Ta2RhS6 (#12) was studied in r²SCAN+rVV10, where its Rh 4d partial density of states at the Fermi level per eV per Rh atom equals 0.63, its Ta 5d partial density of states at the Fermi level per eV per Ta atom equals 0.15 and its S 3p partial density of states at the Fermi level per eV per S atom equals 0.15.
HfTi2AgN (#123) was studied in DFT-r2SCAN, where its Hf 5d partial density of states at the Fermi level per eV per Hf atom equals 0.38, its Ti 3d partial density of states at the Fermi level per eV per Ti atom equals 0.78, its Ag 4d partial density of states at the Fermi level per eV per Ag atom equals 0.054 and its N 2p partial density of states at the Fermi level per eV per N atom equals 0.029.
Ni6RhCu (#69) was studied in DFT-r2SCAN, where its Ni 3d partial density of states at the Fermi level per eV per Ni atom equals 1.09, its Rh 4d partial density of states at the Fermi level per eV per Rh atom equals 0.91 and its Cu 3d partial density of states at the Fermi level per eV per Cu atom equals 0.33.
Ti2Co7 (#69) was studied in DFT-r2SCAN, where its Ti 3d partial density of states at the Fermi level per eV per Ti atom equals 0.69 and its Co 3d partial density of states at the Fermi level per eV per Co atom equals 0.78.